DFT results

crystal; symmetry; method; result
Ga₃Se₄ (gallium selenide); Fd3̄m; r2SCAN meta-GGA; "cell volume V 1263 Å³; number of atoms in the cell 56"
LaCuHf₂O₆ (lanthanum copper hafnium oxide); P4/mmm; DFT (PBEsol); "cell volume V 131.4 Å³; number of atoms in the cell 10"
Li₃Ba₃Zn₂P₂ (lithium barium zinc phosphide); R3m; r2SCAN meta-GGA; "cell volume V (hexagonal axes) 782.7 Å³; number of atoms in the cell 30"
CH₃N₃O₂Se; P1̄; r2SCAN+D3(BJ); "cell volume V 232.6 Å³; number of atoms in the cell 20"
In2GeTe3; Immm; r2SCAN+rVV10; cell volume V (12 atoms) 342.6 Å³
ordered Ti₀.₇₅Hf₀.₂₅; P6₃/mmc; HSE06 hybrid DFT; "cell volume V 148.8 Å³; number of atoms in the cell 8; volume per atom 18.60 Å³"
LiZnSb (lithium zinc antimonide); P4/nmm; rev-vdW-DF2; "cell volume V 128.0 Å³; number of formula units Z 2"
YFe₂Ge₂ (yttrium iron germanide); I4/mmm; r2SCAN meta-GGA; "cell volume V 167.1 Å³; number of formula units Z 2"